Computed values

When ZnCu2SiTeS3 (Cm) is calculated with r2SCAN (remark: signs depend on the cell's orientation), the Pockels tensor component r51 is -2.02 pm/V, the Pockels tensor component r13 is -1.60 pm/V, the Pockels tensor component r53 is -1.02 pm/V, the Pockels tensor component r33 is -1.00 pm/V, the Pockels tensor component r31 is -0.91 pm/V and the Pockels tensor component r11 is -0.58 pm/V. When V2BiLaO8 (I-4m2) is calculated with r2SCAN (remark: signs depend on the cell's orientation), the Pockels tensor component r13 is 15.8 pm/V and the Pockels tensor component r51 is 3.73 pm/V. When ordered Mg0.5Cd0.5Te (Pmc21) is calculated with r2SCAN and r2SCAN+rVV10 (remark: signs depend on the cell's orientation), the Pockels tensor component r33 is 3.83 pm/V, the Pockels tensor component r23 is -1.96 pm/V, the Pockels tensor component r51 is -1.78 pm/V, the Pockels tensor component r13 is -1.73 pm/V and the Pockels tensor component r42 is -1.67 pm/V. We ran r2SCAN on IrSbS (Pca21) (remark: signs depend on the cell's orientation) and found that its Pockels tensor component r23 is 0.60 pm/V, its Pockels tensor component r42 is 0.44 pm/V, its Pockels tensor component r51 is 0.12 pm/V, its Pockels tensor component r13 is 0.11 pm/V and its Pockels tensor component r33 is 0.06 pm/V. We ran r2SCAN and r2SCAN+rVV10 on ordered Cd0.5Zn0.5Te0.25Se0.75 (C2) (remark: signs depend on the cell's orientation) and found that its Pockels tensor component r32 is 2.81 pm/V, its Pockels tensor component r43 is 2.78 pm/V, its Pockels tensor component r61 is -2.57 pm/V, its Pockels tensor component r12 is -2.44 pm/V, its Pockels tensor component r41 is 2.14 pm/V and its Pockels tensor component r52 is 2.03 pm/V. When SnTi3O8 (P2) is calculated with r2SCAN (remark: signs depend on the cell's orientation), the Pockels tensor component r41 is 6.77 pm/V, the Pockels tensor component r22 is 5.85 pm/V, the Pockels tensor component r63 is 4.00 pm/V, the Pockels tensor component r43 is 2.35 pm/V, the Pockels tensor component r12 is 2.31 pm/V and the Pockels tensor component r61 is 1.70 pm/V. We ran r2SCAN on wurtzite BAs (P63mc) (remark: signs depend on the cell's orientation) and found that its Pockels tensor component r33 is 0.25 pm/V, its Pockels tensor component r13 is -0.20 pm/V and its Pockels tensor component r51 is -0.17 pm/V. When Zn2Al2S5 (P21) is calculated with r2SCAN (remark: signs depend on the cell's orientation), the Pockels tensor component r63 is -0.01 pm/V and the Pockels tensor component r52 is 0.00 pm/V. We ran r2SCAN on Li6AsS5I (Cc) (remark: signs depend on the cell's orientation) and found that its Pockels tensor component r33 is 1.72 pm/V, its Pockels tensor component r13 is -1.35 pm/V, its Pockels tensor component r21 is 1.33 pm/V, its Pockels tensor component r11 is -0.84 pm/V, its Pockels tensor component r51 is -0.70 pm/V and its Pockels tensor component r62 is 0.68 pm/V. When ordered Ga0.25Al0.75N (Pm) is calculated with r2SCAN (remark: signs depend on the cell's orientation), the Pockels tensor component r42 is 0.15 pm/V, the Pockels tensor component r33 is -0.13 pm/V, the Pockels tensor component r51 is 0.02 pm/V and the Pockels tensor component r13 is 0.02 pm/V. We ran r2SCAN and r2SCAN+rVV10 on Tl3VS4 (I-43m) (remark: signs depend on the cell's orientation) and found that its Pockels tensor component r41 is -1.54 pm/V. When SiNF (Pmn21) is calculated with r2SCAN and r2SCAN+rVV10 (remark: signs depend on the cell's orientation), the Pockels tensor component r13 is 0.95 pm/V, the Pockels tensor component r51 is 0.72 pm/V, the Pockels tensor component r23 is 0.12 pm/V and the Pockels tensor component r42 is -0.11 pm/V.